DFT-PBEsol run on Rb3NbO4 (I-42m), +4.5% biaxial strain in the (100) plane finished: mean atomic volume = 24.6 Å³ per atom
r2SCAN+rVV10 run on TiPu₂Tl₂S₆ (C2/m, no. 12) finished: electron effective mass m_e* along the b direction = 0.77 m_e, electron effective mass along a direction 5° from [100] = 2.0 m_e, electron effective mass at 5° from the normal to the ab plane = 21 m_e
Boltzmann equation in r2SCAN, with Au's mass set to 107.9 run on Au₄SiO₄ (P4₂/n, no. 86), temperature: 300, mass of: Au, mass: 107.9 finished: r2SCAN Boltzmann-transport lattice thermal conductivity κ_lat at 300 K, averaged over x, y and z, with the mass of one element artificially changed = 4.03 W/m-K, largest eigenvalue of κ_lat (r2SCAN, phonon BTE, T = 300 K, one element's mass altered) = 4.33 W/m-K, lattice thermal conductivity along the least conductive direction at 300 K (BTE, r2SCAN, one element's atomic mass modified) = 3.43 W/m-K, ratio of κ_ph along the most conductive direction to that along the least conductive at 300 K with one element assigned a different mass (Boltzmann transport, r²SCAN meta-GGA) = 1.26, mean phonon thermal conductivity of the isotopically pure crystal at 300 K from the Boltzmann transport equation in r2SCAN, with the mass of one element altered = 4.04 W/m-K, mean phonon Γ/ω at 300 K (r2SCAN BTE, atomic mass of one species altered) = 1.40 %
r2SCAN+rVV10 run on Cs2AlRe(CN)6 (Fm-3m) finished: Raman scattering efficiency of the strongest peak in the 1800–2800 cm⁻¹ range = 1243.4 10⁻⁹ per cm and steradian
r2SCAN+rVV10 run on Zn₀.₆₈W₀.₂Ge₀.₁₂Ox glass (remark: a learned potential made the glass) finished: harmonic specific heat at 500 K = 0.490 kJ/(kg K), harmonic specific heat at 600 K = 0.506 kJ/(kg K)
r2SCAN+U run on NpSrTlBr₆ (P-31c, no. 163) finished: μ_0M = 0.13 T
DFT-r2SCAN run on KH₂PO₃S (Cm, no. 8), at 300 K finished: frequency at 50% cumulative lattice thermal conductivity = 62 cm^-1, frequency at 90% cumulative lattice thermal conductivity = 327 cm^-1
r2SCAN+rVV10 with HSE06 band edges run on BeCd₃Te₄ (P-43m, no. 215), tellurium self-interstitial, in the growth that favours it most finished: defect formation energy ΔH_D,q (q = +3, E_F = E_V) = 2.22 eV, defect formation energy ΔH_D,q (q = +2, E_F = E_V) = 1.43 eV, defect formation energy ΔH_D,q (q = +1, E_F = E_V) = 1.32 eV, defect formation energy ΔH_D,q (q = 0, E_F = E_V) = 1.67 eV, defect formation energy ΔH_D,q (q = -1, E_F = E_V) = 3.56 eV, defect formation energy ΔH_D,q (q = -2, E_F = E_V) = 4.84 eV
MS-PBEl run on Ga₂AuLa (R-3m, no. 166), +1.5% biaxial strain in the (0001) plane finished: theoretical energy gap = 0.00 eV
DFT-r2SCAN run on Al₂Au₃Sr (Cmcm, no. 63) finished: Sr 4d PDOS at E_F (states/eV/Sr atom) = 0.57, Au 5d PDOS at E_F (states/eV/Au atom) = 0.084, Al 3p PDOS at E_F (states/eV/Al atom) = 0.45
DFT-r2SCAN run on CuPt₄Sr₂P₃ (P-4m2, no. 115) finished: EFG V_zz (Sr) = -0.26 ×10²¹ V/m², η_Q(Sr) = 0.81, unsigned quadrupole coupling constant (QCC) of Sr = 1.94 MHz, position of the highest-frequency peak in the strontium NQR spectrum = 0.305 MHz, EFG V_zz (Cu) = 1.52 ×10²¹ V/m², η_Q(Cu) = 0.00
DFT-r2SCAN run on La5Rh2Sb (I4/mcm) finished: density = 7.32 g/cm3
HISS run on RbAgH2Br4 (I222), (010) surface, 12.1 Å film finished: theoretical direct band gap = 4.956 eV
r2SCAN+rVV10 with HSE06 band edges run on Fm-3m NaI(100) on F-43m CdTe(110) finished: valence band offset (NaI relative to CdTe) = -1.28 eV, conduction band offset (NaI relative to CdTe) = 1.90 eV
DFT-r2SCAN run on Hg₃Li₅ (Cmmm, no. 65) finished: mean atoms-in-molecules (AIM) basin volume for Li = 3.8 Å^3, mean atoms-in-molecules (AIM) basin volume for Hg = 40.2 Å^3
DFT-r2SCAN run on NpZnSrO₅ (C2/c, no. 15) finished: electron effective mass m_n* (density of states) = 5.2 m_e, N_c at 300 K = 3e+20 cm⁻³, E(next same-spin CB) − E(lowest CB) = 0.00 eV, valence band DOS mass = 40 m_e, 300 K effective density of valence-band states N_V = 6.4e+21 cm⁻³, VB1–VB2 splitting in the spin channel of the VBM = 0.00 eV